Calculations on Pb4SiGe3 [P3m1] with optB88-vdW yield a conventional cell volume of 263.8 Å³ and a number of atoms in the cell of 8.